* UO3 (space group C2/c): G₀W₀@r²SCAN (with r²SCAN's spin-orbit coupling added) calculated E<sub>g</sub>^dir (G0W0+SOC) 3.86 eV, calculated difference between the direct and fundamental band gaps (G0W0+SOC) 0.07 eV
* YCl<sub>3</sub> (space group R-3c, no. 167): G₀W₀@r²SCAN (with r²SCAN's spin-orbit coupling added) calculated E<sub>g</sub>^dir (G0W0+SOC) 7.78 eV, calculated difference between the direct and fundamental band gaps (G0W0+SOC) 0.16 eV
* Ir2S7 (space group P21/m): G₀W₀@r²SCAN (with r²SCAN's spin-orbit coupling added) calculated E<sub>g</sub>^dir (G0W0+SOC) 1.85 eV, calculated difference between the direct and fundamental band gaps (G0W0+SOC) 0.04 eV
* InAl<sub>2</sub>N<sub>3</sub> (space group Cmc2<sub>1</sub>, no. 36): G₀W₀@r²SCAN (with r²SCAN's spin-orbit coupling added) calculated E<sub>g</sub>^dir (G0W0+SOC) 3.96 eV, calculated difference between the direct and fundamental band gaps (G0W0+SOC) 0.00 eV
* Ga<sub>2</sub>TeSe<sub>2</sub> (space group I4<sub>1</sub>md, no. 109): G₀W₀@r²SCAN (with r²SCAN's spin-orbit coupling added) calculated E<sub>g</sub>^dir (G0W0+SOC) 2.92 eV, calculated difference between the direct and fundamental band gaps (G0W0+SOC) 0.10 eV
* Mg<sub>2</sub>HgF<sub>6</sub> (space group P-31m, no. 162): G₀W₀@r²SCAN (with r²SCAN's spin-orbit coupling added) calculated E<sub>g</sub>^dir (G0W0+SOC) 7.68 eV, calculated difference between the direct and fundamental band gaps (G0W0+SOC) 0.73 eV
* Cs4Cd6S9 (space group P1): G₀W₀@r²SCAN (with r²SCAN's spin-orbit coupling added) calculated E<sub>g</sub>^dir (G0W0+SOC) 3.35 eV, calculated difference between the direct and fundamental band gaps (G0W0+SOC) 0.01 eV
* Mg<sub>2</sub>AlVO<sub>6</sub> (space group R3, no. 146): G₀W₀@r²SCAN calculated E<sub>g</sub>^dir (G0W0+SOC) 4.13 eV, calculated difference between the direct and fundamental band gaps (G0W0+SOC) 0.04 eV